Simulation summary

Calculations on CsCl-type PdLi in Pm-3m with r2SCAN yield a conventional cell volume of 25.90 Å³ and a number of atoms in the cell of 2. Calculations on Zn2Ge2AsSb3 in No. 5 with PBEsol yield a unit cell volume of 425.9 Å³ and a number of atoms in the cell of 16. With r2SCAN, we obtain for BaLa3In4 in No. 51 a cell volume (Z = 2) of 516.6 Å³ and a volume per atom of 32.29 Å³. Calculations on RhNiSi3Ge in No. 6 with MACE-MPA-0 (machine-learned potential) yield a unit cell volume (Z = 2) of 180.9 Å³. With HSE06, we obtain for SrTiGeO5 in P21/c a unit cell volume (32 atoms) of 410.2 Å³. Calculations on Ni2MoTe6 in No. 12 with rVV10 (remark: not the ground state) yield a volume of the conventional unit cell (Z = 2) of 459.0 Å³. Calculations on BaMgGeO4 in I-4 with r2SCAN yield a unit cell volume (14 atoms) of 228.5 Å³ and a volume per atom of 16.32 Å³. Calculations on CaZnGe in No. 63 with HISS yield a unit-cell volume of 263.0 Å³ and a number of atoms in the cell of 12. Calculations on CaZn2Cu4 in No. 139 with r2SCAN yield a cell volume V of 204.2 Å³ and a number of formula units Z of 2. Calculations on FeVO4 in No. 82 with r2SCAN+U yield a volume of the conventional unit cell of 261.0 Å³, a number of atoms in the cell of 12 and a volume per atom of 21.75 Å³. Calculations on Y3Mg2RhIr2Zn in Amm2 with r2SCAN yield a volume of the conventional unit cell (Z = 2) of 357.8 Å³ and a volume per atom of 19.88 Å³. With PET-OMAD-S (machine-learned potential), we obtain for Cu2ZnBr4 in P-42m a volume of the unit cell (Z = 1) of 170.2 Å³. Calculations on CdHg2Zn2S5 in Imm2 with Stillinger-Weber (force field) yield a unit cell volume of 455.9 Å³ and a number of formula units Z of 2. With r2SCAN, we obtain for Si2B7P7 in No. 160 a unit cell volume (hexagonal axes) of 605.8 Å³ and a number of atoms in the cell of 48. With WC, we obtain for Pb2Hg4SSe5 in No. 156 a conventional cell volume of 372.3 Å³, a number of formula units Z of 1 and a volume per atom of 31.02 Å³. Calculations on NiAgAl4 in P4/mmm with MACE-MPA-0 (machine-learned potential) yield a unit-cell volume of 102.2 Å³ and a number of formula units Z of 1. Calculations on MgMn2Pd3 in No. 10 with r2SCAN yield a unit cell volume of 90.30 Å³ and a number of formula units Z of 1. Calculations on Ta5S8 in No. 12 with rev-vdW-DF2 yield a cell volume V of 465.6 Å³, a number of atoms in the cell of 26 and a volume per atom of 17.91 Å³. With PBEsol, we obtain for Ta2V6Pd in Immm a cell volume V of 254.5 Å³ and a number of formula units Z of 2. Calculations on ScZrP2 in R-3m with r2SCAN yield a volume of the conventional unit cell (hexagonal axes, Z = 3) of 223.3 Å³. Calculations on InB2N3 in No. 193 with rev-vdW-DF2 yield a unit cell volume of 146.2 Å³ and a number of atoms in the cell of 12. With r2SCAN, we obtain for CsGd(SeO4)2 in No. 147 a unit cell volume (12 atoms) of 234.4 Å³ and a volume per atom of 19.53 Å³. Calculations on Sc2Ru6C in Fm-3m with PET-MAD-S 1.6 (machine-learned potential) yield a unit cell volume of 504.1 Å³ and a number of atoms in the cell of 36. Calculations on Zn3AsSb in Pm-3m with PBEsol yield a unit cell volume (Z = 1) of 109.0 Å³ and a volume per atom of 21.81 Å³.